Simulation summary

Pt3NiZn (Cmcm), non-spin-polarized; r2SCAN; mean atomic volume: 13.9 Å³/atom
FeCo4Ir (P-6m2); r2SCAN; mean atomic volume: 11.8 Å³/atom
LiScTe2 (Pnnm); r2SCAN; mean atomic volume: 25.7 Å³/atom
V3Fe3C (Fd-3m); r2SCAN; mean atomic volume: 11.4 Å³/atom